HfVS4 (space group P-3m1), Bi on the Hf site, substitution level 1/6 by DFT-r2SCAN -> average DOS within approximately ±0.4 eV of the Fermi level 0.456 states/eV per atom, electron spin polarization in an energy window around E_F 73.03 %, total spin moment m_s of the cell 6.131 Bohr magnetons, max. atomic spin moment m_s 1.309 Bohr magnetons
delta′-NbN by r2SCAN+D3(BJ)-ATM -> average DOS within approximately ±0.4 eV of the Fermi level 0.190 states/eV per atom
B2 ScRu (space group Pm-3m), Mn substituting for Sc, 1 in 16 by DFT-PBEsol -> average DOS within approximately ±0.4 eV of the Fermi level 0.894 states/eV per atom, electron spin polarization in an energy window around E_F 2.72 %, total spin moment m_s of the cell 2.631 Bohr magnetons, max. atomic spin moment m_s 2.633 Bohr magnetons
ZrIrIn5 (space group P4/mmm), neutral In vacancy defect (12-fold site), 28-atom host supercell by HSEsol -> average DOS within approximately ±0.4 eV of the Fermi level 0.318 states/eV per atom
Hf2V3NbN6 (space group P-6m2) by DFT (LDA) -> average DOS within approximately ±0.4 eV of the Fermi level 0.431 states/eV per atom
Ta6W5Ru (space group Immm) by DFT (LDA) -> average DOS within approximately ±0.4 eV of the Fermi level 0.549 states/eV per atom
Ba5SrLa2Cd8 (space group I4/mmm), cell parameters taken from Ba5SrLa2In8 by DFT-r2SCAN -> average DOS within approximately ±0.4 eV of the Fermi level 0.845 states/eV per atom
NbMoSn4 (space group I4/mcm), Bi on the Sn site, substitution level 1/16 by SG4 -> average DOS within approximately ±0.4 eV of the Fermi level 0.593 states/eV per atom
SnSi5C3Ge3 (space group Pmm2), neutral C vacancy defect (site 3 of 3), 48-atom host supercell by DFT-PBEsol -> average DOS within approximately ±0.4 eV of the Fermi level 0.190 states/eV per atom
A15 Nb3Al, Ga on the Al site, Ga doping level: 12.5% by DFT-HSE06 (remark: doubtful: the cells may differ in a second way, such as a distortion that only some of them made, so their differences needn't come from the stated change) -> average DOS within approximately ±0.4 eV of the Fermi level 0.924 states/eV per atom
TiHfZr7 (space group P-6m2) by DFT-HSE06 -> average DOS within approximately ±0.4 eV of the Fermi level 0.690 states/eV per atom, energy of mixing ΔE_mix (reference states: TiZr8 and TiHf8, both in space group P6/mmm) -18.18 meV per atom
Sr2CaCo3Si6 (space group C2/m) by vdW-DF3-opt2 -> average DOS within approximately ±0.4 eV of the Fermi level 0.713 states/eV per atom
B2Sb4N3P3 (space group P3m1) by TASK -> average DOS within approximately ±0.4 eV of the Fermi level 0.256 states/eV per atom
ordered Sn0.4Si0.2Ge0.4 (space group Cm), P on the Ge site (next to 1 Ge, 1 Si and 2 Sn), P doping level: 12.5% by DFT-r2SCAN -> average DOS within approximately ±0.4 eV of the Fermi level 0.234 states/eV per atom
Cu2HgGeSe2Te2 (space group C2), Cd on the Hg site, substitution level 1/4 by WC -> average DOS within approximately ±0.4 eV of the Fermi level 0.170 states/eV per atom
CaScPt2Al (space group I-4m2) by DFT-r2SCAN -> average DOS within approximately ±0.4 eV of the Fermi level 0.527 states/eV per atom
Zr3IrN (space group Cmcm), Nb on the Zr site (15-fold site), substitution level 1/18 by DFT-r2SCAN -> average DOS within approximately ±0.4 eV of the Fermi level 0.538 states/eV per atom
Nb3Se4 (space group P63/m) by BEEF-vdW -> average DOS within approximately ±0.4 eV of the Fermi level 0.470 states/eV per atom
TiNbMoCu (space group Pmmm), ε_biax = +0.5% in the (001) plane by vdW-DF2 -> average DOS within approximately ±0.4 eV of the Fermi level 0.969 states/eV per atom, E_strain 0.454 meV per atom, average of the two in-plane principal stresses (tension taken as positive) 0.990 GPa
Nb2Sn2S7Se (space group P3m1) by rVV10 -> average DOS within approximately ±0.4 eV of the Fermi level 0.513 states/eV per atom
Hf5Ga2N3 (space group R-3m), neutral Hf vacancy (site 1 of 3), 40-atom cell by DFT-PBEsol -> average DOS within approximately ±0.4 eV of the Fermi level 0.357 states/eV per atom
MgCr5Se8 (space group I-4m2) by DFT-r2SCAN -> average DOS within approximately ±0.4 eV of the Fermi level 0.275 states/eV per atom, electron spin polarization in an energy window around E_F 99.87 %, max. atomic spin moment m_s 3.747 Bohr magnetons